r2SCAN run on Sc6Mg2CS [Fm-3m] finished: N(EF) = 0.71 per eV per atom
r2SCAN run on Sr6Au2S [Pnnm] finished: DOS at EF with SOC = 0.52 per eV per atom
r²SCAN+rVV10 run on C6H14Cl2N8Sn [P2_1/c] finished: splitting of the top two valence bands = 0.00 eV
r2SCAN run on YIrB4 [Cmmm] finished: 400–700 nm absorption cross section per volume of a sphere in water in the small-particle limit = 9.6 μm²/μm³, 700–1350 nm absorption cross section per volume of a sphere in water in the small-particle limit = 8.6 μm²/μm³
r2SCAN run on Y10CuAu [I4/mmm] finished: calculated density = 5.340 g cm⁻³, average nearest-neighbor distance = 3.294 angstrom, lattice constant a = 5.003 angstrom, average distance from the Y site to its first coordination shell = 3.546 angstrom
r2SCAN run on Pd2Cu2Au5 [P-1] finished: ρλ product along the least favorable axis = 14.7 ×10⁻¹⁶ Ω m²
r²SCAN+rVV10 run on Ca2P [Fm-3m] finished: calcium 3d density of states at the Fermi energy per eV per calcium atom = 0.43, phosphorus 3p density of states at the Fermi energy per eV per phosphorus atom = 0.056
r²SCAN+rVV10 run on Pb (100)/1L GaSe junction finished: work of separation without relaxation = 0.270 J/m2, monolayer–substrate separation = 3.496 angstrom, contact work function = 3.930 eV, E_vac(with sheet) − E_vac(without sheet) = 0.052 eV
HSE06 run on indium gallium zinc oxide (InGaZnO4) [P2/m], nitrogen-vacancy pair (N_O–V_Zn), ordered alloy structure (remark: the host may rearrange around N_O–v_Zn(+1); the host may rearrange around N_O–v_Zn(0); N_O–v_Zn can rearrange into a lower defect) finished: metastable (+1/0) charge transition level above the VBM = 2.31 eV, metastable (+1/0) charge transition level below the CBM = 0.67 eV
r2SCAN run on EuAg [Pnma] finished: N(EF) = 0.71 per eV per atom
r²SCAN+SOC run on In3Te [P4/mmm], (110) surface plane, thickness t = 13.9 Å finished: vacuum work function = 4.09 eV
r²SCAN shifted to the HSE06 gap run on K4SnSb2F14 [P-1] finished: index of refraction at 589 nm for light polarized 51° from the c-axis = 1.51, 589 nm refractive index along an indicatrix axis inclined at 11° to a = 1.54, index of refraction at 589 nm for light polarized 41° from the c-axis = 1.55
r2SCAN run on ThFe2SiC [Cmcm] finished: d ln μ/d ln V of the magnetic moment μ = 1.21, bulk modulus = 144 GPa
r²SCAN, against HSE06's band edges run on BaLaGa3O7 [Cmm2], interstitial chlorine (Cl_i) finished: depth of the donor charge transition level from the CBM = 3.88 eV, trap depth of the deepest defect level, relative to the nearest band edge = 1.27 eV, acceptor level above the VBM = 1.27 eV
r²SCAN + spin-orbit coupling run on As2Se3 [P-3m1] finished: r2SCAN gap with SOC = 0.60 eV [measured: As2Se3 (amorphous): optical gap 1.8 eV (approximate)]
optB88-vdW run on Ti7Al [Fm-3m], neutral vacancy on the titanium sublattice (V_Ti) (next to 2 Al and 10 Ti), 32 atoms/cell finished: DOS near EF (about ±0.4 eV) = 1.526 states/eV per atom